Computed values

Formula & Symmetry & Method & Result \\
\hline
RuMoN2 & #156 & PET-OMAD-S (machine-learned potential) & unit-cell volume (8 atoms) 79.09 Å³; volume per atom 9.887 Å³ \\
Nb2Ru2C3 & #2 & HSE06 & cell volume V (Z = 1) 81.66 Å³; volume per atom 11.67 Å³ \\
Sn2CdPbSe4 & #10 & PBEsol & cell volume (8 atoms) 207.3 Å³ \\
CuCsO & #63 & MS-PBEl & volume of the unit cell (12 atoms) 333.1 Å³; volume per atom 27.76 Å³ \\
MgLaPd2Ge2 & P-3m1 & r²SCAN & unit cell volume 116.9 Å³; number of atoms in the cell 6; volume per atom 19.48 Å³ \\
MnCeO3 & #62 & r2SCAN+U & unit-cell volume 245.0 Å³; number of atoms in the cell 20; volume per atom 12.25 Å³ \\
SrO3 & Aea2 & r²SCAN & unit-cell volume (16 atoms) 228.0 Å³ \\
AuBaP & #187 & PBEsol & unit cell volume (Z = 3) 223.9 Å³; volume per atom 24.87 Å³ \\
MoTi3Si4C8 & #160 & PET-OMat-S (machine-learned potential) & conventional cell volume (hexagonal axes, Z = 3) 568.0 Å³ \\
Ti3BaO7 & #15 & r²SCAN & unit cell volume 1076 Å³; number of formula units Z 8; volume per atom 12.23 Å³ \\
Bi & I41/amd & PBEsol & unit-cell volume 129.5 Å³; number of atoms in the cell 4 \\
Al2NAs & #156 & PBE+D4 & unit cell volume 112.1 Å³; number of atoms in the cell 8 \\
ZnP2 & Pna21 & r2SCAN+D3(BJ) & unit cell volume 231.9 Å³; number of formula units Z 4 \\
CaMgIn & P4/nmm & PBEsol & conventional cell volume (6 atoms) 163.0 Å³ \\
LaCu2 & P6/mmm & PBE+D3(BJ) & cell volume V 59.89 Å³; number of formula units Z 1 \\
MgPbTeO6 & #102 & r2SCAN+rVV10 & volume of the unit cell 213.8 Å³; number of formula units Z 2 \\
S & #67 & r2SCAN+D3(BJ) & cell volume (8 atoms) 192.6 Å³; volume per atom 24.08 Å³ \\
ZrTi2PbO6 & #155 & PBE & cell volume V (hexagonal axes) 363.9 Å³; number of formula units Z 3 \\
Zn3Ca2O5 & #160 & PBEsol & unit cell volume (hexagonal axes, Z = 3) 413.7 Å³ \\
ThSeS & P4/nmm & r2SCAN+rVV10 & volume of the unit cell (6 atoms) 145.2 Å³; volume per atom 24.20 Å³ \\
Al2CaSe4 & #82 & PET-OMAD-S+D3(BJ) (machine-learned potential) & unit cell volume 331.1 Å³; number of atoms in the cell 14 \\
PtRh3Mo4 & #42 & SevenNet-l3i5 (machine-learned potential) & unit cell volume 481.8 Å³; number of atoms in the cell 32 \\
AuCu3-type Pb3La & - & PET-OMat-S (machine-learned potential) & cell volume V 123.7 Å³; number of formula units Z 1; volume per atom 30.92 Å³ \\
Lu3B5O12 & #53 & r²SCAN & volume of the conventional unit cell 723.2 Å³; number of formula units Z 4; volume per atom 9.040 Å³ \\
La5Ru3Zn2 & I213 & r²SCAN & cell volume V 957.6 Å³; number of atoms in the cell 40 \\
PtBaGe & #198 & r²SCAN & unit cell volume 313.2 Å³; number of atoms in the cell 12 \\
Sr3Ac2N4 & C2/m & r²SCAN & cell volume 401.9 Å³; number of atoms in the cell 18 \\
Ba2CuPdSn6 & Amm2 & PBEsol & unit cell volume 524.6 Å³; number of formula units Z 2; volume per atom 26.23 Å³ \\
GaAlY & #187 & r²SCAN & unit-cell volume (Z = 1) 62.60 Å³; volume per atom 20.87 Å³ \\
MnO2 & #205 & r2SCAN+U & volume of the conventional unit cell (Z = 4) 103.0 Å³ \\
B1 ScSb & - & r2SCAN+rVV10 & unit-cell volume 201.2 Å³; number of atoms in the cell 8 \\
AlTlSe3 & #9 & HSEsol & cell volume (Z = 4) 553.8 Å³ \\